{"formula": "wurtsalt ZnZrN2", "sg": "P3m1", "case": "gap: G0W0", "xc": "the Bethe-Salpeter equation (on r2SCAN's bands)", "binding energy of the lowest singlet exciton by the Bethe-Salpeter equation [eV]": 0.174, "height of the first bright exciton above the lowest singlet [meV]": 15, "separation of the lowest singlet from the first that isn't dark [meV]": 15, "total oscillator strength of the first bright exciton [per nm³]": 1.98, "best-polarised oscillator strength of the first bright exciton [per nm³]": 3.0, "height of the lowest singlet exciton above the lowest triplet [meV]": 22.4}
{"formula": "zirconium oxide", "sg": "Pca2_1, #29", "xc": "the Bethe-Salpeter equation (on r2SCAN's bands)", "binding energy of the lowest singlet exciton by the Bethe-Salpeter equation [eV]": 0.582, "height of the lowest singlet exciton above the lowest triplet [meV]": 49.4, "best-polarised oscillator strength of the first bright exciton [per nm³]": 1.7, "total oscillator strength of the first bright exciton [per nm³]": 0.57, "separation of the lowest singlet from the first that isn't dark [meV]": 15, "height of the first bright exciton above the lowest singlet [meV]": 42}